First-principles data

With SevenNet-l3i5 (machine-learned potential), we obtain for HfZr₂NbN₄ (Pmmm) a volume of the conventional unit cell of 94.75 Å³ and a number of atoms in the cell of 8.

With r²SCAN, we obtain for Ru4NiPd3P4 (P-43m) a volume of the conventional unit cell of 167.3 Å³ and a number of atoms in the cell of 12.